Nb₃Sb₂Te₅ (space group #217), missing Te atom, site 8c at 0.34 0.34 0.34 / DD-RSH-CAM / (-2/-1) thermodynamic transition level above the valence band edge 0.92 eV / (-2/-1) thermodynamic transition level below the conduction band edge 0.18 eV / (-3/-2) thermodynamic transition level above the valence band edge 1.03 eV / (-3/-2) thermodynamic transition level below the conduction band edge 0.07 eV
Ba2ZrS4 (space group I4/mmm), neutral Ba vacancy, Ba-rich / r²SCAN+rVV10 / change in total magnetic moment 0.0 μB
Ba₄RhSbO₈ (space group #65), free carriers (electrons) / r²SCAN with spin–orbit coupling (remark: The undoped crystal's own electrons and holes change the coefficient by 10 μV/K or more up to 10¹⁹ per cm³ at 600 K and up to 10¹⁹ at 900 K, and the second set's often at heavier doping and lower temperature too. Those values hang on the gap, and on giving electrons and holes the same relaxation time. r2SCAN usually makes a gap too narrow. HSE06 gives these bands a gap of 1.84 eV) / maximum power factor divided by relaxation time at 300 K 9.2 ×10¹⁰ W/(m K² s) / maximum power factor divided by relaxation time at 600 K 18 ×10¹⁰ W/(m K² s) / maximum power factor divided by relaxation time at 900 K 27 ×10¹⁰ W/(m K² s)
NaYS2 (space group R-3m), at 600 K / DFT-r2SCAN / lattice thermal conductivity κ_L in the a direction 2.7 W/(m K) / lattice contribution to the b-axis thermal conductivity 2.7 W/(m K) / lattice thermal conductivity κ_l in the c direction 1.2 W/(m K)
Cr₃Zn₃O₈ (space group #166), on the lattice of Mo3Zn3O8 / DFT-HSE06 / theoretical bandgap 0.00 eV
BaCoP₂O₇ (space group #14) / r²SCAN+U / Ba-site V_zz -9.06 ×10²¹ V/m² / (V_xx − V_yy)/V_zz at the Ba site 0.85 / abs(C_Q) for Ba 51.7 MHz / highest zero-field quadrupole resonance frequency of the Ba nuclei 28.8 MHz / Co-site V_zz 8.45 ×10²¹ V/m² / (V_xx − V_yy)/V_zz at the Co site 0.89
RbSmO₂ (space group #166), Mg dopant on a Sm site / r²SCAN with HSE06 band edges (remark: further charges may be stable; 4f levels left out) / (-1/0) thermodynamic transition level above the valence band edge 1.27 eV / (-1/0) thermodynamic transition level below the conduction band edge 3.66 eV
Ti₂ZrMoTe₈ (space group #10), ultrathin sheet, 1 layer / DFT (LDA) (remark: not the ground state) / theoretical bandgap 0.00 eV